Calculations on Y2CF2 (#164) with PET-MAD-S 1.6+D3(BJ) (machine-learned potential) yield a unit cell volume (Z = 1) of 73.37 Å³.
Calculations on LaAuSn (#194) with MACE-MPA-0 (machine-learned potential) yield a unit cell volume (Z = 2) of 161.6 Å³ and a volume per atom of 26.94 Å³.